First-principles data

With LDA+U, we obtain for MgMn2P2 in P-3m1 (remark: other calculations of this phase find no net moment) a total magnetic moment of 1.53 μB per formula unit.
With DFT-r2SCAN, we obtain for AuCdIn in F-43m, no. 216 a total magnetic moment of 0.00 μB per formula unit.
With DFT-HSE06, we obtain for TiRuTaVO8 in Imm2 (remark: doubtful) a total magnetic moment of 0.00 μB per formula unit.
With DFT-r2SCAN, we obtain for Nb4MoSi3 in I4/mcm, no. 140 a total magnetic moment of 0.00 μB per formula unit.
With DFT-r2SCAN, we obtain for 1T-tantalum disulfide in P-3m1, no. 164 a total magnetic moment of 0.00 μB per formula unit.
With vdW-DF3-opt2, we obtain for orthorhombic iron disilicide a total magnetic moment of 0.00 μB per formula unit.
With DFT-r2SCAN, we obtain for Na3VO3S in R3c, no. 161 a total magnetic moment of 0.00 μB per formula unit.
With r2SCAN+U, we obtain for NaGdTiMoO6 in P21, no. 4 (remark: the magnetic order is undecided) a total magnetic moment of 0.00 μB per formula unit.
With r2SCAN+U, we obtain for Li2VO3 in Fddd, no. 70 a total magnetic moment of 0.00 μB per formula unit.
Calculations on EuLiSF in P4/nmm with DFT-r2SCAN (remark: another spin order may be lower) yield a total magnetic moment of 7.0 μB per formula unit.
Calculations on HfCoGa5 in P4/mmm, no. 123 with DFT-r2SCAN yield a total magnetic moment of 0.00 μB per formula unit.
With DFT-r2SCAN, we obtain for Na2ZnSiO4 (sodium zinc orthosilicate) in Pc, no. 7 a total magnetic moment of 0.00 μB per formula unit.
Calculations on Ba2NiSn2O7 in P1 with PBE+U (remark: another spin order may be lower) yield a total magnetic moment of 2.00 μB per formula unit.
With r2SCAN+U, we obtain for CrSnF4 in I41md a total magnetic moment of 4.00 μB per formula unit.
Calculations on NaSbCl2F4 in P-1 with r2SCAN+rVV10 yield a total magnetic moment of 0.00 μB per formula unit.
With DFT-r2SCAN, we obtain for LiLaO2 in P21/c, no. 14 a total magnetic moment of 0.00 μB per formula unit.